compound  symmetry  method  result  experiment
La₆PdRu₂  C2/m  r2SCAN meta-GGA  E_hull 47 meV per atom; E_coh per atom 4.84 eV per atom; density of states at the Fermi level 0.96 per eV per atom; bare linear specific-heat coefficient γ_b 20.43 mJ/(mol K²); mass density 6.69 g/cm³  -
AuMg₂SnSr  I4mm  r2SCAN meta-GGA  E_hull 47 meV per atom; E_coh per atom 2.98 eV per atom; density of states at the Fermi level 0.41 per eV per atom; bare linear specific-heat coefficient γ_b 4.80 mJ/(mol K²); mass density 5.84 g/cm³; ΔH_f (incl. SOC) -0.606 eV per atom  -
BaCsHg₄  P6/mmm  r2SCAN meta-GGA  E_hull 8 meV per atom; E_coh per atom 1.19 eV per atom; density of states at the Fermi level 0.63 per eV per atom; bare linear specific-heat coefficient γ_b 8.88 mJ/(mol K²); mass density 8.10 g/cm³; ΔH_f (incl. SOC) -0.467 eV per atom  -
GeO₆TeYb  P312  r2SCAN meta-GGA  E_hull 90 meV per atom; E_coh per atom 4.76 eV per atom; density of states at the Fermi level 0.49 per eV per atom; bare linear specific-heat coefficient γ_b 10.35 mJ/(mol K²); mass density 6.92 g/cm³; ΔH_f (incl. SOC) -1.952 eV per atom  -
Zr2Ni3  Cmce  r2SCAN meta-GGA  E_hull 78 meV per atom; E_coh per atom 5.44 eV per atom; density of states at the Fermi level 1.02 per eV per atom; bare linear specific-heat coefficient γ_b 12.05 mJ/(mol K²); mass density 7.84 g/cm³  Zr2Ni3 (amorphous): density 7.81 g/cm³
BaGe₂Mg₂Sr  P4mm  r2SCAN meta-GGA  E_hull 8 meV per atom; E_coh per atom 3.14 eV per atom; density of states at the Fermi level 0.05 per eV per atom; bare linear specific-heat coefficient γ_b 0.72 mJ/(mol K²); mass density 4.20 g/cm³  -
Nb₅Pd₂  I4/mmm  r2SCAN meta-GGA  E_hull 20 meV per atom; E_coh per atom 5.96 eV per atom; density of states at the Fermi level 0.88 per eV per atom; bare linear specific-heat coefficient γ_b 14.49 mJ/(mol K²); mass density 9.37 g/cm³  -
BaSrIn  C2/m  r2SCAN meta-GGA  E_hull 53 meV per atom; E_coh per atom 2.46 eV per atom; density of states at the Fermi level 0.41 per eV per atom; bare linear specific-heat coefficient γ_b 2.85 mJ/(mol K²); mass density 3.92 g/cm³  -